1. AuIn2 [C2/m]: r2SCAN meta-GGA worst-axis ρ0λ 17.7 ×10⁻¹⁶ Ω m²
2. BaAgBi2 [P4/nmm]: r²SCAN+rVV10 worst-axis ρ0λ 61.6 ×10⁻¹⁶ Ω m²
3. GdIr2Si2 [P4/nmm]: r2SCAN meta-GGA worst-axis ρ0λ 43.3 ×10⁻¹⁶ Ω m²
4. YCrOTe2 [C2/m]: r2SCAN meta-GGA worst-axis ρ0λ 90.0 ×10⁻¹⁶ Ω m², current spin polarization 60 %
5. Sc4Bi3Te [Cmmm]: r²SCAN+rVV10 worst-axis ρ0λ 27.2 ×10⁻¹⁶ Ω m²
6. SrMgPd2Zn2 [P-3m1]: r2SCAN meta-GGA worst-axis ρ0λ 22.3 ×10⁻¹⁶ Ω m²
7. CaMg3 [P63/mmc]: r2SCAN meta-GGA worst-axis ρ0λ 17.0 ×10⁻¹⁶ Ω m²
8. strontium-intercalated graphite (SrC6): r2SCAN meta-GGA worst-axis ρ0λ 36.9 ×10⁻¹⁶ Ω m²
9. Zr2CoGe [Pmn21]: r2SCAN meta-GGA worst-axis ρ0λ 40.1 ×10⁻¹⁶ Ω m²
10. Ba2CuSn3 [Fmmm]: r2SCAN meta-GGA worst-axis ρ0λ 195 ×10⁻¹⁶ Ω m²
11. Mg2TiRh3 [P4/mmm]: r2SCAN meta-GGA worst-axis ρ0λ 15.9 ×10⁻¹⁶ Ω m²
12. SrPdBi3 [Pmn2_1]: r²SCAN+rVV10 worst-axis ρ0λ 24.9 ×10⁻¹⁶ Ω m²